First-principles data

Ba5(BO3)3Cl [C2221] by DFT-r2SCAN -> electron Fröhlich parameter αe 3.55, electron polaron binding energy 158 meV, conduction-band polaron mass 1.5 m_e, αh 7.68, averaged LO-phonon energy ELO 42 meV